Simulation summary

formula, symmetry, theory, remark, result
RbH2PO3S, Cm, DFT (r2SCAN), -, conventional cell volume 245.9 Å³; number of atoms in the cell 16
intermetallic SrZnSn, P-6m2, DFT (r2SCAN), -, cell volume (3 atoms) 85.80 Å³; volume per atom 28.60 Å³
ScPtNiGe2, I-4m2, SevenNet-0 (machine-learned potential), -, unit cell volume (10 atoms) 165.9 Å³
Cd3SSeTe, Cc, Stillinger-Weber (force field), -, volume of the conventional unit cell 686.8 Å³; number of atoms in the cell 24
TlAgCoCl4, I-4, r2SCAN+U+rVV10, -, cell volume V (14 atoms) 401.4 Å³
NaLaZr2O6, Imm2, DFT (r2SCAN), -, unit-cell volume (Z = 2) 270.5 Å³; volume per atom 13.53 Å³
scandium tin sulfide Sc4Sn3S12, P2/m, DFT (r2SCAN), -, unit cell volume 439.5 Å³; number of formula units Z 1
cadmium telluride CdTe, P6_3/mmc, PBE+D4, -, unit cell volume (4 atoms) 135.7 Å³
BaGa2O3S, Imm2, DFT (r2SCAN), -, unit cell volume 489.2 Å³; number of atoms in the cell 28
AgSCO3F3, R-3, rVV10, -, unit cell volume (hexagonal axes) 782.6 Å³; number of formula units Z 6; volume per atom 14.49 Å³
MnS, Fm-3m, DFT (r2SCAN), not the ground state, cell volume 142.2 Å³; number of formula units Z 4; volume per atom 17.77 Å³
Y2AsTe, R-3m, OFR2, -, "conventional cell volume (hexagonal axes, Z = 3) 313.8 Å³"
molybdenum tungsten sulfide MoWS6, C2/m, HISS, -, volume of the unit cell 301.0 Å³; number of formula units Z 2; volume per atom 18.81 Å³
titanium rhodium zinc germanide TiRh4Zn2Ge, P4/mmm, hybrid DFT (HSE06), -, unit cell volume (Z = 1) 108.3 Å³
B5N2As3, R3m, DFT (r2SCAN), -, volume of the conventional unit cell (hexagonal axes) 318.8 Å³; number of formula units Z 3
Zn3CdS3Se, Amm2, DFT-PBE, -, cell volume V 358.4 Å³; number of formula units Z 2
RbMn3Cr2S8, C2/m, SevenNet-l3i5 (machine-learned potential), -, volume of the conventional unit cell (Z = 2) 519.4 Å³; volume per atom 18.55 Å³
InAl2P2Sb, I-4m2, DFT-PBEsol, -, cell volume 297.6 Å³; number of atoms in the cell 12
KRhTeSe, R3m, DFT (r2SCAN), -, "unit-cell volume (hexagonal axes, Z = 3) 306.7 Å³"
AcAg2BS4, I222, DFT-PBEsol, -, unit-cell volume 309.4 Å³; number of formula units Z 2
LuAgCuAl, F-43m, PET-OMat-S (machine-learned potential), -, conventional cell volume (Z = 4) 281.5 Å³
Li8SnO6, R-3, hybrid DFT (HSE06), -, "cell volume V (hexagonal axes, Z = 3) 388.8 Å³"
Ga2Al3PAs4, R3m, DFT-PBEsol, -, unit cell volume (hexagonal axes) 668.1 Å³; number of atoms in the cell 30
MnFe7(PO4)8, Pm, r2SCAN+U, -, volume of the unit cell (48 atoms) 550.1 Å³